With r2SCAN+U, we obtain for Al1 F7 Na2 Ni1 (#74) an electric field gradient Vzz at Ni of -1.81 ×10²¹ V/m², an asymmetry parameter of the electric field gradient at Ni of 0.05, an absolute value of eQV_zz/h at the nickel nucleus of 7.07 MHz, a max. NQR freq. (Ni) of 3.54 MHz, an electric field gradient Vzz at Al of 0.51 ×10²¹ V/m² and an asymmetry parameter of the electric field gradient at Al of 0.13.

Calculations on Bi1 Cl6 Cs1 Rb2 (#14) with r2SCAN+rVV10 yield an electric field gradient Vzz at Cs of 5.99 ×10²¹ V/m², an asymmetry parameter of the electric field gradient at Cs of 0.96, an absolute value of eQV_zz/h at the cesium nucleus of 0.497 MHz, a max. NQR freq. (Cs) of 0.096 MHz, an electric field gradient Vzz at Rb of 3.16 ×10²¹ V/m² and an asymmetry parameter of the electric field gradient at Rb of 0.43.

With r2SCAN, we obtain for Ge1 O6 Te2 (#15) an electric field gradient Vzz at Ge of -5.13 ×10²¹ V/m², an asymmetry parameter of the electric field gradient at Ge of 0.51, an absolute value of eQV_zz/h at the germanium nucleus of 24.3 MHz, a max. NQR freq. (Ge) of 3.97 MHz, an electric field gradient Vzz at Te of -47.7 ×10²¹ V/m² and an asymmetry parameter of the electric field gradient at Te of 0.28.

With r2SCAN, we obtain for La8Si5ON14 (P-1) an electric field gradient Vzz at O of 2.96 ×10²¹ V/m², an asymmetry parameter of the electric field gradient at O of 0.59, an absolute value of eQV_zz/h at the oxygen nucleus of 1.83 MHz and a max. NQR freq. (O) of 0.519 MHz.

With r2SCAN, we obtain for F8 Rb2 Ti1 (#12) an electric field gradient Vzz at Rb of -3.44 ×10²¹ V/m², an asymmetry parameter of the electric field gradient at Rb of 0.99, an absolute value of eQV_zz/h at the rubidium nucleus of 11.1 MHz, a max. NQR freq. (Rb) of 6.41 MHz, an electric field gradient Vzz at Ti of 1.69 ×10²¹ V/m² and an asymmetry parameter of the electric field gradient at Ti of 0.16.

Calculations on Al6 Ti7 (#166) with r2SCAN yield an electric field gradient Vzz at Al of -2.05 ×10²¹ V/m², an asymmetry parameter of the electric field gradient at Al of 0.09, an absolute value of eQV_zz/h at the aluminum nucleus of 7.26 MHz and a max. NQR freq. (Al) of 2.18 MHz.

With r2SCAN, we obtain for O11 U2 V2 (#14) an electric field gradient Vzz at U of 86.9 ×10²¹ V/m², an asymmetry parameter of the electric field gradient at U of 0.27, an electric field gradient Vzz at V of 4.00 ×10²¹ V/m², an asymmetry parameter of the electric field gradient at V of 0.76, an absolute value of eQV_zz/h at the vanadium nucleus of 5.03 MHz and a max. NQR freq. (V) of 1.01 MHz.

Calculations on Mg8 Pd1 Rh2 (#12) with r2SCAN yield an electric field gradient Vzz at Rh of -0.80 ×10²¹ V/m², an asymmetry parameter of the electric field gradient at Rh of 0.78, an electric field gradient Vzz at Pd of 1.81 ×10²¹ V/m², an asymmetry parameter of the electric field gradient at Pd of 0.88, an absolute value of eQV_zz/h at the palladium nucleus of 28.8 MHz and a max. NQR freq. (Pd) of 7.77 MHz.

With r2SCAN, we obtain for B4 La2 Rh5 (#69) an electric field gradient Vzz at La of -21.1 ×10²¹ V/m², an asymmetry parameter of the electric field gradient at La of 0.96, an absolute value of eQV_zz/h at the lanthanum nucleus of 105 MHz, a max. NQR freq. (La) of 20.3 MHz, an electric field gradient Vzz at B of 0.53 ×10²¹ V/m² and an asymmetry parameter of the electric field gradient at B of 0.67.

Calculations on Cu3 Y2 Zn1 (#69) with r2SCAN yield an electric field gradient Vzz at Zn of 8.14 ×10²¹ V/m², an asymmetry parameter of the electric field gradient at Zn of 0.09, an absolute value of eQV_zz/h at the zinc nucleus of 24.0 MHz and a max. NQR freq. (Zn) of 7.19 MHz.

With r2SCAN+U, we obtain for Zn2Fe(PO4)2 (P-1) an electric field gradient Vzz at Zn of -2.32 ×10²¹ V/m², an asymmetry parameter of the electric field gradient at Zn of 0.12, an absolute value of eQV_zz/h at the zinc nucleus of 6.84 MHz, a max. NQR freq. (Zn) of 2.05 MHz, an electric field gradient Vzz at Fe of 20.9 ×10²¹ V/m² and an asymmetry parameter of the electric field gradient at Fe of 0.04.

With r2SCAN+rVV10, we obtain for Cl8 Eu1 Sr3 (#139) an electric field gradient Vzz at Eu of 0.00 ×10²¹ V/m², an electric field gradient Vzz at Cl of 0.24 ×10²¹ V/m², an asymmetry parameter of the electric field gradient at Cl of 0.08, an absolute value of eQV_zz/h at the chlorine nucleus of 0.469 MHz and a max. NQR freq. (Cl) of 0.235 MHz.

With r2SCAN, we obtain for Ac1 Ag2 Zn3 (#191) an electric field gradient Vzz at Ac of 9.79 ×10²¹ V/m², an asymmetry parameter of the electric field gradient at Ac of 0.00, an electric field gradient Vzz at Ag of -7.68 ×10²¹ V/m², an asymmetry parameter of the electric field gradient at Ag of 0.00, an electric field gradient Vzz at Zn of -2.97 ×10²¹ V/m² and an asymmetry parameter of the electric field gradient at Zn of 0.24.

Calculations on Ge3 Rh4 Si1 (#6) with r2SCAN yield an electric field gradient Vzz at Si of -3.31 ×10²¹ V/m² and an asymmetry parameter of the electric field gradient at Si of 0.21.

Calculations on In2 K2 O6 Pb1 (#12) with r2SCAN yield an electric field gradient Vzz at K of -3.62 ×10²¹ V/m², an asymmetry parameter of the electric field gradient at K of 0.04, an absolute value of eQV_zz/h at the potassium nucleus of 5.27 MHz, a max. NQR freq. (K) of 2.64 MHz, an electric field gradient Vzz at Pb of 16.3 ×10²¹ V/m² and an asymmetry parameter of the electric field gradient at Pb of 0.18.

Calculations on Ga3 Ir1 Rh2 Ti3 (#189) with r2SCAN yield an electric field gradient Vzz at Ga of 4.23 ×10²¹ V/m², an asymmetry parameter of the electric field gradient at Ga of 0.55, an absolute value of eQV_zz/h at the gallium nucleus of 17.5 MHz and a max. NQR freq. (Ga) of 9.16 MHz.

With r2SCAN+rVV10, we obtain for Ba2 N2 Te1 (#12) an electric field gradient Vzz at Ba of -8.20 ×10²¹ V/m², an asymmetry parameter of the electric field gradient at Ba of 0.76, an absolute value of eQV_zz/h at the barium nucleus of 46.8 MHz, a max. NQR freq. (Ba) of 25.5 MHz, an electric field gradient Vzz at N of -1.42 ×10²¹ V/m² and an asymmetry parameter of the electric field gradient at N of 0.13.

With r2SCAN, we obtain for Be1 Se2 Zn1 (#115) an electric field gradient Vzz at Zn of -1.78 ×10²¹ V/m², an asymmetry parameter of the electric field gradient at Zn of 0.00, an absolute value of eQV_zz/h at the zinc nucleus of 5.24 MHz, a max. NQR freq. (Zn) of 1.57 MHz, an electric field gradient Vzz at Be of 0.094 ×10²¹ V/m² and an asymmetry parameter of the electric field gradient at Be of 0.00.

Calculations on Co1 Cu1 Si2 Zr1 (#119) with r2SCAN yield an electric field gradient Vzz at Si of -1.09 ×10²¹ V/m² and an asymmetry parameter of the electric field gradient at Si of 0.75.

With r2SCAN, we obtain for Ir2 Pd1 Sn3 Y3 (#189) an electric field gradient Vzz at Y of 5.50 ×10²¹ V/m², an asymmetry parameter of the electric field gradient at Y of 0.20, an electric field gradient Vzz at Pd of 5.96 ×10²¹ V/m², an asymmetry parameter of the electric field gradient at Pd of 0.00, an absolute value of eQV_zz/h at the palladium nucleus of 95.0 MHz and a max. NQR freq. (Pd) of 28.5 MHz.

With r2SCAN, we obtain for Al2 B6 Fe21 (#225) an electric field gradient Vzz at Al of 0.00 ×10²¹ V/m², an electric field gradient Vzz at B of 0.48 ×10²¹ V/m², an asymmetry parameter of the electric field gradient at B of 0.00, an absolute value of eQV_zz/h at the boron nucleus of 0.469 MHz and a max. NQR freq. (B) of 0.234 MHz.

With r2SCAN, we obtain for Ca5GaAl4Si5 (P-6m2) an electric field gradient Vzz at Ga of 2.71 ×10²¹ V/m², an asymmetry parameter of the electric field gradient at Ga of 0.00, an absolute value of eQV_zz/h at the gallium nucleus of 11.2 MHz and a max. NQR freq. (Ga) of 5.61 MHz.

Calculations on As1 Ba2 P1 Pd6 (#166) with r2SCAN yield an electric field gradient Vzz at Ba of -3.20 ×10²¹ V/m², an asymmetry parameter of the electric field gradient at Ba of 0.00, an absolute value of eQV_zz/h at the barium nucleus of 18.3 MHz, a max. NQR freq. (Ba) of 9.14 MHz, an electric field gradient Vzz at As of -4.05 ×10²¹ V/m² and an asymmetry parameter of the electric field gradient at As of 0.00.

Calculations on Br3 La1 N1 Tb1 (#12) with r2SCAN+rVV10 yield an electric field gradient Vzz at La of 10.0 ×10²¹ V/m², an asymmetry parameter of the electric field gradient at La of 0.95, an absolute value of eQV_zz/h at the lanthanum nucleus of 50.0 MHz, a max. NQR freq. (La) of 9.66 MHz, an electric field gradient Vzz at N of 1.56 ×10²¹ V/m² and an asymmetry parameter of the electric field gradient at N of 0.15.

Calculations on sodalite-type Sr₄Al₆O₁₂Te with r2SCAN yield an electric field gradient Vzz at Te of 0.00 ×10²¹ V/m².

Calculations on P1 Sc6 Se2 Te3 (#12) with r2SCAN yield an electric field gradient Vzz at P of -0.18 ×10²¹ V/m², an asymmetry parameter of the electric field gradient at P of 0.87, an electric field gradient Vzz at Se of -2.58 ×10²¹ V/m² and an asymmetry parameter of the electric field gradient at Se of 0.09.

With r2SCAN, we obtain for K1 La2 O5 Pt1 (#127) an electric field gradient Vzz at K of -2.07 ×10²¹ V/m², an asymmetry parameter of the electric field gradient at K of 0.00, an absolute value of eQV_zz/h at the potassium nucleus of 3.02 MHz, a max. NQR freq. (K) of 1.51 MHz, an electric field gradient Vzz at La of 11.8 ×10²¹ V/m² and an asymmetry parameter of the electric field gradient at La of 0.28.

Calculations on Ag2 Ga1 In1 Sc4 (#166) with r2SCAN yield an electric field gradient Vzz at Ag of 0.03 ×10²¹ V/m², an electric field gradient Vzz at In of 0.04 ×10²¹ V/m², an asymmetry parameter of the electric field gradient at In of 0.00, an absolute value of eQV_zz/h at the indium nucleus of 0.779 MHz, a max. NQR freq. (In) of 0.130 MHz and an electric field gradient Vzz at Ga of -0.41 ×10²¹ V/m².

Calculations on C14H23NOSi (P-1) with r2SCAN+rVV10 yield an electric field gradient Vzz at N of -8.35 ×10²¹ V/m², an asymmetry parameter of the electric field gradient at N of 0.07, an absolute value of eQV_zz/h at the nitrogen nucleus of 4.13 MHz, a max. NQR freq. (N) of 3.17 MHz, an electric field gradient Vzz at Si of 5.41 ×10²¹ V/m² and an asymmetry parameter of the electric field gradient at Si of 0.09.

Calculations on C1 Co2 Si1 Y2 (#71) with r2SCAN yield an electric field gradient Vzz at Y of 7.31 ×10²¹ V/m², an asymmetry parameter of the electric field gradient at Y of 0.96, an electric field gradient Vzz at Co of -5.35 ×10²¹ V/m², an asymmetry parameter of the electric field gradient at Co of 0.29, an absolute value of eQV_zz/h at the cobalt nucleus of 54.4 MHz and a max. NQR freq. (Co) of 11.6 MHz.

Calculations on Sc6Mg5Al (Cmmm) with r2SCAN yield an electric field gradient Vzz at Al of 0.20 ×10²¹ V/m², an asymmetry parameter of the electric field gradient at Al of 0.29, an absolute value of eQV_zz/h at the aluminum nucleus of 0.718 MHz and a max. NQR freq. (Al) of 0.212 MHz.

With r2SCAN, we obtain for Ga2 Ge4 La3 (#12) an electric field gradient Vzz at Ga of -3.53 ×10²¹ V/m², an asymmetry parameter of the electric field gradient at Ga of 0.13, an absolute value of eQV_zz/h at the gallium nucleus of 14.6 MHz and a max. NQR freq. (Ga) of 7.32 MHz.